D022 NbPd3 (I4/mmm) was studied in PET-OMAD-S (machine-learned potential), where its third-law entropy at 298.15 K equals 136.92 J/(mol K).